First-principles data

formula; space group; functional; remark; result
SrRh₂As₂; I4/mmm; r²SCAN; -; "unit cell volume (10 atoms) 199.2 Å³; volume per atom 19.92 Å³"
ordered Sc₀.₅In₀.₅N; R3̄m; r2SCAN+D3(BJ); -; unit cell volume (hexagonal axes, 12 atoms) 142.4 Å³
Rh2O3(II)-type Al₂O₃; -; HSE06; -; "unit cell volume (20 atoms) 165.4 Å³; volume per atom 8.270 Å³"
In₃YSb₂Te₆; Cm; PET-OMAD-S (machine-learned potential); -; "unit cell volume 772.0 Å³; number of atoms in the cell 24"
HgZnSi2As4; I-4; r²SCAN; -; unit cell volume (16 atoms) 363.4 Å³
Nb₃AlC₂; P6₃/mmc; LDA; -; "unit cell volume 155.6 Å³; number of atoms in the cell 12"
Li₂HgPbTe₄; I4̄2m; SOGGA; -; unit cell volume (16 atoms) 513.8 Å³
Ir₃Zn; Cmmm; PBEsol; -; unit cell volume (Z = 2) 111.1 Å³
ZrNiSi2; P4/nmm; r²SCAN; -; "unit cell volume 121.5 Å³; number of atoms in the cell 8"
LaC2; Fm-3m; HSE06; -; "unit cell volume 211.6 Å³; number of formula units Z 4; volume per atom 17.64 Å³"
ordered GaAs₀.₅Sb₀.₅; Cm; PBEsol; -; unit cell volume (16 atoms) 407.7 Å³
TaNbMoP₃; Cm; PET-MAD-S 1.6 (machine-learned potential); -; "unit cell volume (12 atoms) 183.9 Å³; volume per atom 15.33 Å³"
Si3GeO8; C2; PBEsol; -; unit cell volume (24 atoms) 354.7 Å³
MnNiGa2; P4/mmm; MACE-MPA-0 (machine-learned potential); doubtful: it relaxed to a cell whose proportions differ from the given one's by over 8%; "unit cell volume 52.60 Å³; number of formula units Z 1; volume per atom 13.15 Å³"
Ba₂Bi₂Te₅; P3̄m1; r2SCAN+rVV10; -; "unit cell volume 350.2 Å³; number of atoms in the cell 9"
Nb₃Al₂Mo₄; P3̄m1; r²SCAN; -; "unit cell volume 147.3 Å³; number of formula units Z 1"